First-principles data

CaLu₂O₄ [No. 62] by r²SCAN => high-frequency dielectric constant ε_∞ (r2SCAN) 4.00
ScNiCoIn [No. 216], on the lattice of ScIrCoIn by PET-OMat-S (machine-learned potential) => lowest Γ-point phonon frequency excluding acoustic modes (imaginary reported as negative) 135.8 1/cm
MgRu₂O₆ [No. 162], at 300 K by r²SCAN => phononic part of the thermal conductivity 4.8 W m-1 K-1, lattice thermal conductivity κ_l in the absence of isotopic disorder 4.9 W m-1 K-1, κ_lat (grain size 100 nm) 3.7 W m-1 K-1, lattice thermal diffusivity α_L 1.7 mm²/s, heat capacity at constant volume (C_v) 2.84 MJ/(m³ K), heat-capacity-weighted anharmonic phonon linewidth as a percentage of frequency 2.6
Cu3Au-type Pt₃In, +2.25% uniaxial strain along [111] by PET-OMAD-S (machine-learned potential) => lowest Γ-point phonon frequency excluding acoustic modes (imaginary reported as negative) 100.4 1/cm
Y₂MnCoSi₂C [No. 8] by r²SCAN => 46 component of the elastic stiffness tensor in Voigt notation 5.5 GPa
RbGeBr₃ [No. 160] by r2SCAN+rVV10 => ab-plane hole mass 0.12 m_e, hole effective mass along the c axis 0.099 m_e
Rh2O3(II)-type In₂O₃, at 600 K by r²SCAN => 50% quantile of the κ_L-weighted phonon frequency distribution for a 100 nm grain size 78 1/cm, 90% quantile of the κ_L-weighted phonon frequency distribution for a 100 nm grain size 197 1/cm
Ag₃ZnF₈ [No. 8] by r2SCAN and HSE06 => electronic dielectric constant 3.21, lattice contribution to the static dielectric constant 4.59, refraction index 1.79, birefringence 0.465, electronic zero-frequency reflectivity R(0) 0.080, α_e 19.9 Å³ per formula unit